Simulation summary

r²SCAN+rVV10 run on rhombohedral aluminum fluoride (01-12)/rock-salt niobium nitride (100) interface (remark: this method missed its lab check) finished: out-of-plane static permittivity of the film's bulk crystal = 4.84, clamped-ion bulk permittivity of the film material in the film thickness direction = 1.98